Computed values

Task: estimate the PBE result for ZrCrN₂ (No. 164) (remark: not the ground state).
Answer: volume of the conventional unit cell 43.19 Å³ and number of atoms in the cell 4

Task: estimate the PBEsol result for Ga₃Al₅N₇P (No. 156).
Answer: volume of the conventional unit cell (16 atoms) 187.1 Å³ and volume per atom 11.70 Å³

Task: estimate the HSE06 result for Na₂S (No. 62).
Answer: volume of the conventional unit cell 255.2 Å³ and number of formula units Z 4

Task: estimate the HSE06 result for FeGa5 (I4/mcm) (remark: doubtful).
Answer: volume of the conventional unit cell 404.7 Å³ and number of formula units Z 4

Q: What does optB86b-vdW give for PbSe2 (P-3m1)?
A: The volume of the conventional unit cell is 78.99 Å³, the number of atoms in the cell is 3 and the volume per atom is 26.33 Å³.

Task: estimate the PBEsol result for cubic perovskite CsHgF3 (Pm-3m).
Answer: volume of the conventional unit cell (Z = 1) 96.12 Å³

Q: What does r²SCAN+rVV10 give for CdGa₂Cl₈ (No. 12)?
A: The volume of the conventional unit cell is 585.0 Å³ and the number of formula units Z is 2.

Task: estimate the optB86b-vdW result for Ge₄SOSeTe (No. 6).
Answer: volume of the conventional unit cell 179.5 Å³, number of atoms in the cell 8 and volume per atom 22.43 Å³